First-principles data

monoclinic Cs3InO3 (#12)
functional: r²SCAN
cell volume V: 709.5 Å³
number of atoms in the cell: 28

half-Heusler MnPtSn (F-43m)
functional: PBEsol
unit cell volume: 229.2 Å³
number of formula units Z: 4

orthorhombic Hf2Pt3Cu3 (#47)
functional: r²SCAN
unit cell volume (Z = 1): 121.8 Å³

orthorhombic ordered In0.2Ga0.4Al0.4N (#44)
functional: r²SCAN+D3(BJ)-ATM
unit-cell volume (20 atoms): 233.1 Å³